Computed values

DFT (r2SCAN) predicts that As3 La10 Sn3 (P-62m) has a plasma frequency of 1.52 eV, a rms Fermi velocity of 1.92 ×10⁵ m/s, a resistivity times mean free path of 46.0 ×10⁻¹⁶ Ω m², a lowest plasma frequency of 1.43 eV, a highest plasma frequency of 1.67 eV and a resistivity times mean free path along best axis of 39.7 ×10⁻¹⁶ Ω m².
DFT (r2SCAN) predicts that MoCrMnGa (F-43m) has a plasma frequency of 3.73 eV, a rms Fermi velocity of 2.92 ×10⁵ m/s, a resistivity times mean free path of 12.1 ×10⁻¹⁶ Ω m² and a spin polarisation of current of -37 %.
HSE06 with r2SCAN's spin-orbit shift gives a bilayer with Mg(OH)2 on top of ZrSSe (remark: unreliable, as it has next to no gap) a calculated lower sheet's gap of 1.38 eV and a calculated upper sheet's gap of 4.69 eV.
DFT (r2SCAN) predicts that As2 Ba1 Co1 Ir1 (I-4m2) has a mean Bader charge (Ba) of 1.32 e, a mean Bader charge (Co) of 0.27 e, a mean Bader charge (Ir) of -0.64 e and a mean Bader charge (As) of -0.48 e.
r2SCAN and HSE06 predicts that Cr3 In1 Mg2 S8 (R-3m) has an electronic permittivity of 6.29, an ionic permittivity of 3.78, a refractive index of 2.51, a birefringence of 0.097, a reflectance below the gap of 0.185 and an electronic polarisability of 42.1 Å³ per formula unit.
rev-vdW-DF2 gives Sc2GeAt2 (R-3m) (-2% biaxial strain in the (0001) plane) a volume of 29 Å³/atom.
r2SCAN+rVV10 with HSE06 band edges predicts that tetragonal Sn(101) on a cubic Si(111) substrate (remark: this method failed a lab check: a barrier's change between two metals on one substrate) has an electron barrier of 0.72 eV and a hole barrier of 0.40 eV. Measurements on Sn on Si find a Schottky barrier for electrons of 0.58 eV (100 to 200 K, n-type, polycrystalline contact, (111) and (100) faces, C-V).
DFT (r2SCAN) predicts that I1 O8 P2 Rb1 (C2/m) has an electron effective mass of 1.10 m_e.
DFT (r2SCAN) gives Cu1 Ga2 Pt8 (C2/m) a formation energy of -0.3 eV/atom.
DFT (r2SCAN) predicts that Hf2 Pt9 Ta1 (P4/mmm) has an absorption of a small sphere in water (400 to 700 nm) of 6.8 μm²/μm³ and an absorption of a small sphere in water (700 to 1350 nm) of 1.8 μm²/μm³.
DFT (r2SCAN) predicts that LaRu2GeAs (I4mm) has a quadrupole coupling size (Ru) of 13.4 MHz, a highest NQR line (Ru) of 3.64 MHz, a field gradient Vzz (Ge) of 10.2 ×10²¹ V/m², a field gradient's asymmetry (Ge) of 0.00, a quadrupole coupling size (Ge) of 48.3 MHz and a highest NQR line (Ge) of 8.05 MHz.
r2SCAN + spin-orbit coupling gives Co1 Pt3 Y4 (Pmm2) an orbital moments (spins along b, Co) of 0.060 μB and an orbital moments (spins along c, Co) of 0.082 μB.
HSE12 predicts that Ni1 Pd2 Sn1 (P4/nmm) has a density of states within about 0.2 eV of the Fermi level of 0.241 states/eV per atom.
DFT (r2SCAN) predicts that Fe4 Gd1 P12 (Im-3) has a magnetisation of 0.31 T and a spin polarisation at Fermi level of 72 %.
r2SCAN+rVV10 gives C5H5NO3SZn (P2_1/c) a field gradient Vzz (N) of -6.29 ×10²¹ V/m², a field gradient's asymmetry (N) of 0.14, a quadrupole coupling size (N) of 3.11 MHz, a highest NQR line (N) of 2.44 MHz, a field gradient Vzz (Zn) of -2.68 ×10²¹ V/m² and a field gradient's asymmetry (Zn) of 0.41.
DFT (r2SCAN) predicts that Ba2ZnIn3 (Cm) has an absorption of a small sphere in water (400 to 700 nm) of 13 μm²/μm³ and an absorption of a small sphere in water (700 to 1350 nm) of 4.1 μm²/μm³.
r2SCAN+rVV10 gives 1T-TiSeS a shear modulus of 26.6 GPa, a Young's modulus of 65.0 GPa, a Poisson ratio of 0.22, a density of 4.25 g/cm³, a hydrostatic bulk modulus of 32.3 GPa and a universal anisotropy index of 3.1.
r2SCAN+U predicts that Cr1 K1 O3 Rb1 (P-1) has a magnetic moment of 0.3 μB/atom.
DFT (r2SCAN) gives Sc2Rh6B (Fm-3m) an elastic constant (C11) of 328 GPa, an elastic constant (C12) of 158 GPa and an elastic constant (C44) of 112 GPa.
HSE06 with r2SCAN's spin-orbit shift gives a bilayer with CdI2 on top of HfSe2 a calculated lower sheet's gap of 1.132 eV and a calculated upper sheet's gap of 3.116 eV.
DFT (PBEsol) predicts that Al2 Ga1 N3 (P4/nmm) (remark: without LO-TO splitting) has a highest zone-center phonon of 795 cm-1.
r2SCAN+rVV10 gives cubic AlAs(100) covered by t-ZrO2(001) a work of separation of 1.48 J/m², a shortest distance across of 1.78 Å and an interface dipole of -1.59 eV.
DFT (r2SCAN) predicts that B2 Ir5 P1 Sc2 (P4/mbm) has an electrons per atom (filled shells, P 3p) of 3.5 and a band centre from the Fermi level (filled shells, P 3p) of -5.87 eV.
DFT (r2SCAN) gives Co6 Ni1 Y12 (Im-3) a shear modulus of 22.0 GPa, a Young's modulus of 57.6 GPa, a Poisson ratio of 0.31, a density of 5.50 g/cm³, a hydrostatic bulk modulus of 51.1 GPa and a universal anisotropy index of 0.14.
DFT (PBEsol) predicts that Dy3 Ge1 Si2 Zn3 (P-62m) has a density of 7.968 g/cm³, a mean distance to the nearest neighbour of 2.699 Å, a lattice constant a of 6.818 Å, a lattice constant c of 4.206 Å and a mean distance from the Zn site to its 12 nearest neighbours of 2.976 Å.
DFT (r2SCAN) gives NiAs-type NiBi a nearest neighbours (Ni–Ni) of 2.62 Å and a nearest neighbours (Ni–Bi) of 2.71 Å.
DFT (r2SCAN) predicts that C1 F1 Sr1 (C2/m) has a hole mass (along a) of 8.7 m_e and a hole mass (along b) of 14 m_e.
DFT (r2SCAN) predicts that Ca1 Cs1 O4 V1 (P2_1/m) has an electron effective mass of 6.60 m_e.
DFT (r2SCAN) gives Co1 Mg1 Sc2 (P4/mmm) (remark: metallic, and in good metals electrons carry most of the heat) a bulk over shear modulus of 1.46, a longitudinal sound speed of 5.85 km/s, a transverse sound speed of 3.50 km/s, a mean sound speed of 3.87 km/s, a Debye temperature of 426 K and a minimum lattice thermal conductivity of 0.98 W/(m K).
HSE06 + spin-orbit coupling gives holes in reedmergnerite (NaSi3BO8) (remark: The holes are so heavy that they may hop rather than move in bands, which the calculation assumes) a Seebeck coefficient at 300 K (doping 1e+18 per cm³) of 742 μV/K, a Seebeck coefficient at 300 K (doping 1e+19 per cm³) of 544 μV/K, a Seebeck coefficient at 300 K (doping 1e+20 per cm³) of 345 μV/K and a Seebeck coefficient at 300 K (doping 1e+21 per cm³) of 144 μV/K.
r2SCAN+D4 predicts that an antimony-on-phosphorus substitution (Sb_{P}) (site 3 of 4) in As1 In2 P1 (P3m1) (1 in every 12 substituted) has a substitution energy of 0.5 eV.
DFT (r2SCAN) gives Au1 Ba4 In2 (I4/mmm) a volume of 40 Å³/atom.